Computed values

crystal; symmetry; theory; result
Au₃SeF₂; Immm; PBEsol; conventional cell volume (Z = 2) 215.2 Å³
Sc₂InO; P6₃/mmc; r2SCAN; "conventional cell volume 134.1 Å³; number of formula units Z 2"